Y8SiAs3Te4 (R-3m) | r2SCAN+rVV10 | hyperbolic spectral bandwidth Δ(ħω): 0.22 eV | interband ε_2 averaged over 800–2500 nm: 1.8
Zr₃C₂Bi₂ (R3̄m), (0001) facet | r²SCAN | electron work function: 4.23 eV